Simulation summary

r²SCAN run on monoclinic PtCa2Si (P21/m) finished: density ρ = 5.13 g/cm3, energy relative to competing phases = 46 meV/atom, cohesive energy of the solid = 4.48 eV per atom, density of states at the Fermi energy = 0.33 per eV per atom
r2SCAN+rVV10 run on skutterudite CoAs3 finished: density ρ = 6.91 g/cm3, energy relative to competing phases = -74 meV/atom, cohesive energy of the solid = 3.84 eV per atom [measured: density = 6.73 g/cm³ (skutterudite)]
r²SCAN run on orthorhombic MgLa2O4 (Cmce) finished: density ρ = 6.32 g/cm3, energy relative to competing phases = 35 meV/atom, cohesive energy of the solid = 6.44 eV per atom
r²SCAN run on tetragonal HgMgAgTlSe4 (I-4) finished: density ρ = 6.20 g/cm3, energy relative to competing phases = 19 meV/atom, cohesive energy of the solid = 2.70 eV per atom
r²SCAN run on tetragonal VTaBaNaO6 (P4/nmm) finished: density ρ = 6.64 g/cm3, energy relative to competing phases = 78 meV/atom, cohesive energy of the solid = 6.18 eV per atom
r2SCAN+rVV10 run on a-Ge41Se28S24Sb7 (remark: a learned potential made the glass) finished: density ρ = 4.28 g/cm3
r²SCAN run on tetragonal RhBF6 (I4/mcm) finished: density ρ = 3.81 g/cm3, energy relative to competing phases = 234 meV/atom, cohesive energy of the solid = 4.28 eV per atom, density of states at the Fermi energy = 0.11 per eV per atom
r²SCAN run on Ti51B38Ta11 metallic glass (remark: a learned potential made the glass) finished: density ρ = 6.279 g/cm3, formation energy = -0.368 eV per atom